compound & symmetry & functional & result \\
\hline
β-Sn3N4 & P63/m & PBE & unit cell volume 238.5 Å³; number of formula units Z 2 \\
NbInPb & No. 63 & r2SCAN & unit cell volume 264.9 Å³; number of atoms in the cell 12; volume per atom 22.08 Å³ \\
CaB2C6 & No. 42 & r2SCAN & unit cell volume 410.4 Å³; number of atoms in the cell 36; volume per atom 11.40 Å³ \\
Cd3Zn2Se2Te3 & Imm2 & Stillinger-Weber (force field) & unit cell volume 581.9 Å³; number of formula units Z 2 \\
GeMn3CoO7 & No. 173 & PBE+U & unit cell volume (Z = 2) 276.0 Å³; volume per atom 11.50 Å³ \\
CoAg & P3m1 & EAM (force field) & unit cell volume (Z = 2) 57.07 Å³; volume per atom 14.27 Å³ \\
LiTi2Te4 & Fd-3m & MACE-MPA-0 (machine-learned potential) & unit cell volume (Z = 8) 1553 Å³ \\
Cs3Bi2Cu3S6 & C2/m & r2SCAN & unit cell volume 738.1 Å³; number of formula units Z 2 \\
Na3Sr3AsSb2 & No. 189 & PBEsol & unit cell volume 267.5 Å³; number of atoms in the cell 9 \\
CoV2O6 & P21/c & r2SCAN+U & unit cell volume 185.4 Å³; number of atoms in the cell 18 \\
V4ZnC2S & No. 187 & PBEsol & unit cell volume (8 atoms) 90.11 Å³ \\
LiZn & No. 221 & PBEsol & unit cell volume 27.91 Å³; number of formula units Z 1; volume per atom 13.95 Å³ \\
LiAsSe2 & Cc & r2SCAN & unit cell volume (16 atoms) 363.8 Å³ \\
In2Te3 & Imm2 & r2SCANh & unit cell volume 371.3 Å³; number of formula units Z 2 \\
CdHg5S6 & No. 5 & PBE & unit cell volume 624.9 Å³; number of formula units Z 2 \\
YSc2GaN4 & P1 & PET-MAD-S 1.6 (machine-learned potential) & unit cell volume (Z = 1) 94.78 Å³ \\